Formula, Space group, Functional, Result
zirconium niobium germanide (Zr2NbGe), #123, r²SCAN, interband ε2 (0.5 eV) 60; interband ε2 (0.75 eV) 44; interband ε2 (1 eV) 38; interband ε2 (1.25 eV) 32; interband ε2 (1.5 eV) 28; interband ε2 (2 eV) 23
La2Au4GaSn3 intermetallic, #115, r²SCAN, interband ε2 (0.5 eV) 41; interband ε2 (0.75 eV) 32; interband ε2 (1 eV) 22; interband ε2 (1.25 eV) 17; interband ε2 (1.5 eV) 19; interband ε2 (2 eV) 22
Zr4AuC2S, #187, r²SCAN, interband ε2 (3 eV) 11; interband ε2 (5 eV) 8.2
HfPdAl, P-62c, r²SCAN, interband ε2 (0.5 eV) 33; interband ε2 (0.75 eV) 40; interband ε2 (1 eV) 32; interband ε2 (1.25 eV) 31; interband ε2 (1.5 eV) 31; interband ε2 (2 eV) 26
Y3Ni2Ga9, Immm, r²SCAN, interband ε2 (3 eV) 18; interband ε2 (5 eV) 10
Mg5Au3 intermetallic, #193, r²SCAN, interband ε2 (3 eV) 5.3; interband ε2 (5 eV) 2.9
Hf6GeBi2, P-62m, r²SCAN, interband ε2 (3 eV) 8.2; interband ε2 (5 eV) 8.3
yttrium platinum germanide (YPt2Ge2), #12, r²SCAN, interband ε2 (3 eV) 12; interband ε2 (5 eV) 8.6
Ba2InGa2 intermetallic, #15, r²SCAN, interband ε2 (0.5 eV) 39; interband ε2 (0.75 eV) 35; interband ε2 (1 eV) 33; interband ε2 (1.25 eV) 26; interband ε2 (1.5 eV) 19; interband ε2 (2 eV) 17
ScZrRuZn intermetallic, #99, r²SCAN, interband ε2 (0.5 eV) 16; interband ε2 (0.75 eV) 15; interband ε2 (1 eV) 20; interband ε2 (1.25 eV) 23; interband ε2 (1.5 eV) 25; interband ε2 (2 eV) 25
BaRh3BAs, Cmcm, r²SCAN, interband ε2 (3 eV) 13; interband ε2 (5 eV) 6.2
ScSe2S, #63, r2SCAN+rVV10, interband ε2 (0.5 eV) 12; interband ε2 (0.75 eV) 19; interband ε2 (1 eV) 14; interband ε2 (1.25 eV) 6.4; interband ε2 (1.5 eV) 3.8; interband ε2 (2 eV) 2.6